Computed values

HSE06 run on α-Al2O3 (R-3c, #167), complex formed by Hf at the Al position and Zn at the Al position (remark: shallow levels aren't counted) finished: highest stable charge = 2 e
HSE06 run on 2H-MoS2 (P63/mmc, #194), complex formed by Cl at the S position and a vacancy on the S sublattice (remark: Cl_S–v_S(+1) has its parts in two layers; shallow levels aren't counted) finished: highest stable charge = 1 e
HSE06 run on wurtzite ZnO (P63mc, #186), complex formed by Cu at the Zn position and F at the O position (remark: shallow levels aren't counted) finished: highest stable charge = 1 e, lowest stable charge = 0 e
HSE06 run on 4H-SiC, complex formed by O at the C position and a vacancy on the C sublattice (remark: shallow levels aren't counted) finished: highest stable charge = 4 e, lowest stable charge = -1 e